DFT results

crystal & space group & system & method & remark & result \\
\hline
monoclinic hafnium dioxide & - & ($\mathrm{Lu_{Hf}}$–$\mathrm{La_{Hf}}$) defect complex & r2SCAN & the host may rearrange around La_Hf–Lu_Hf(0) & (0/2-) defect level above the top of the valence band 0.35 eV \\
orthorhombic Ra$_2$B$_5$O$_9$I & Pnn2 & $\mathrm{Be_{B}}$ defect, 4c position, (x, y, z) = (0.18, 0.3, 0.5) & r2SCAN with HSE06 band edges & further charges may be stable & (0/-) defect level above the top of the valence band 1.74 eV; (0/-) defect level below the bottom of the conduction band 3.61 eV \\
HfTi3O8 & P-1 & Al on Ti's site, site 2i at 0.23 0.79 0.52 & HSE06 & - & (+/-) defect level above the top of the valence band 1.00 eV; (+/-) defect level below the bottom of the conduction band 3.05 eV \\
β-trilithium tantalate & - & $\mathrm{Mn_{Li}}$ defect, Wyckoff position 8f (0.18, 0.38, 0.36) & r2SCAN with HSE06 band edges & - & (0/-) defect level above the top of the valence band 5.53 eV; (0/-) defect level below the bottom of the conduction band 0.69 eV; (-/3-) defect level above the top of the valence band 5.78 eV; (-/3-) defect level below the bottom of the conduction band 0.43 eV; (3-/4-) defect level above the top of the valence band 5.85 eV; (3-/4-) defect level below the bottom of the conduction band 0.36 eV \\
magnesite (magnesium carbonate) & R$\bar{3}$c & $\mathrm{Sc_{Mg}}$ defect & r2SCAN with HSE06 band edges & - & (2-/3-) defect level above the top of the valence band 7.08 eV \\
triclinic Ge$_7$Si$_{25}$ & P1 & $\mathrm{Sb_{Ge}}$ defect, at (1.0, 0.99, 0.25), Wyckoff 1a & r2SCAN with HSE06 band edges & - & (+/0) defect level above the top of the valence band 1.04 eV; (+/0) defect level below the bottom of the conduction band 0.03 eV \\
kesterite CZGeS & I$\bar{4}$ & $\mathrm{V_{Zn}}$ defect & r2SCAN with HSE06 band edges & further charges may be stable & (-/2-) defect level above the top of the valence band 0.39 eV; (-/2-) defect level below the bottom of the conduction band 1.51 eV \\
wurtzite AlAs & P63mc & interstitial Al & DD-RSH-CAM & further charges may be stable & (2+/+) defect level above the top of the valence band 0.57 eV; (2+/+) defect level below the bottom of the conduction band 1.97 eV; (+/0) defect level above the top of the valence band 2.49 eV; (+/0) defect level below the bottom of the conduction band 0.04 eV \\